compound & space group & system & experiment & method & remark & bulk modulus [GPa] \\
\hline
Hf1 Pt6 Sb1 & P4/mmm, No. 123 & - & - & r²SCAN & - & 220 \\
F5 Pd2 Rb1 & Imma, No. 74 & - & - & r²SCAN & - & 38 \\
Cu1 Sc1 Ti1 Zn1 & F$\bar{4}$3m, No. 216 & - & - & r²SCAN & - & 103 \\
Cs2 Hg1 Se1 & Fm$\bar{3}$m, No. 225 & - & - & PBEsol & - & 16 \\
Li2InAlTe4 & I-4 & - & - & r2SCAN+rVV10 & - & 30 \\
Mg3Al2Si3O12 & Ia-3d & - & bulk modulus 173 GPa (pyrope garnet, adiabatic) & HSEsol & - & 180 \\
Ca2MnSbO6 & C2/m & - & - & PET-OMat-S+D3(BJ) (machine-learned potential) & not the ground state & 137 \\
Rn & P63/mmc & - & - & PET-MAD-S 1.6+D3(BJ) (machine-learned potential) & - & 4 \\
L12 TiIr$_3$ & Pm$\bar{3}$m, No. 221 & P = 2 GPa & - & PBEsol & - & 338 \\
BaSe2O5 & P21/c & - & - & r²SCAN & - & 39 \\
O8 Rb3 Sc1 V2 & P$\bar{3}$m1, No. 164 & - & - & r²SCAN & - & 57 \\
O5 V2 & C2/m, No. 12 & - & O5 V2 (Pmmn): bulk modulus 50 GPa & r2SCAN+rVV10 & - & 78 \\
NdBiO2Cl2 & P4/nmm & - & - & r2SCAN+rVV10 & - & 73 \\
columbite-type NiV$_2$O$_6$ & - & - & - & r2SCAN+U & - & 168 \\
Bi1 Ca2 O6 Rb3 & C2/m, No. 12 & - & - & r²SCAN & - & 74 \\
Mg1 Rh1 Si2 Y1 & C2/m, No. 12 & - & - & r²SCAN & - & 101 \\